DFT results

Lu3Cu3Ga8 in Immm, #71 | r2SCAN | lightness (L*): 82 | color coordinate a*: 1 | b*: 1 | chroma C*: 1
La8Ir3PtAu4 in R-3m | r2SCAN | lightness (L*): 78 | color coordinate a*: 13 | b*: 24 | chroma C*: 27
MgRhCuAu in Pmmm, #47 | r2SCAN | lightness (L*): 79 | color coordinate a*: 2 | b*: 3 | chroma C*: 4
SrCoGa4 in Pmma, #51 | r2SCAN | lightness (L*): 80 | color coordinate a*: 0.00 | b*: 0.00 | chroma C*: 1
LiLaSn2 in Cmcm, #63 | r2SCAN | lightness (L*): 75 | color coordinate a*: 2 | b*: -2 | chroma C*: 3
YMgAl4 in P-3m1, #164 | r2SCAN | lightness (L*): 85 | color coordinate a*: -1 | b*: -3 | chroma C*: 3
Tm2Ni12P7 in P-6, #174 | r2SCAN | lightness (L*): 73 | color coordinate a*: 1 | b*: 6 | chroma C*: 6
TaNb2Mn in P4/mmm, #123 | r2SCAN | lightness (L*): 81 | color coordinate a*: 0.00 | b*: 3 | chroma C*: 3
Ni2PdPt in P4/mmm, #123 | r2SCAN | lightness (L*): 87 | color coordinate a*: 1 | b*: 4 | chroma C*: 4
NbNiB2 in Pnma, #62 | r2SCAN | lightness (L*): 78 | color coordinate a*: 0.00 | b*: 7 | chroma C*: 7
LaIrCd in Cmcm, #63 | r2SCAN | lightness (L*): 78 | color coordinate a*: 1 | b*: -2 | chroma C*: 2
FrRb2As in Cmcm, #63 | r2SCAN+rVV10 | lightness (L*): 57 | color coordinate a*: 6 | b*: 0.00 | chroma C*: 6
Lu2MgGe2 in P4/mbm, #127 | r2SCAN | lightness (L*): 76 | color coordinate a*: -1 | b*: 1 | chroma C*: 2
Sr4MgRh3O12 in Im-3m, #229 | r2SCAN | lightness (L*): 63 | color coordinate a*: -4 | b*: 13 | chroma C*: 14
TbPtAl in Pnma | r2SCAN | lightness (L*): 77 | color coordinate a*: 5 | b*: 1 | chroma C*: 5
Cu4Si in Imma, #74 | r2SCAN | lightness (L*): 81 | color coordinate a*: 1 | b*: 10 | chroma C*: 10
Rh2IrSn4 in C2/m | r2SCAN | lightness (L*): 75 | color coordinate a*: 2 | b*: 4 | chroma C*: 5
ordered Hf2Ga0.5Al0.5 in P4/mcc, #124 | r2SCAN | lightness (L*): 72 | color coordinate a*: 0.00 | b*: -5 | chroma C*: 5
CaCo2Si3 in Cmcm, #63 | r2SCAN | lightness (L*): 74 | color coordinate a*: 1 | b*: 5 | chroma C*: 5
Ag2TaSe4 in P-42m | r2SCAN+rVV10 | lightness (L*): 50 | color coordinate a*: 3 | b*: -15 | chroma C*: 16
Ba2AgAu2 in C2/m, #12 | r2SCAN | lightness (L*): 78 | color coordinate a*: -2 | b*: 13 | chroma C*: 13
Zr4CoGa12 in Im-3m, #229 | r2SCAN | lightness (L*): 78 | color coordinate a*: 1 | b*: 0.00 | chroma C*: 1
ZrNiAl2 in R-3m, #166 | r2SCAN | lightness (L*): 76 | color coordinate a*: -1 | b*: -2 | chroma C*: 2
LaSc2Au4Zn in R-3m, #166 | r2SCAN | lightness (L*): 77 | color coordinate a*: 5 | b*: 6 | chroma C*: 8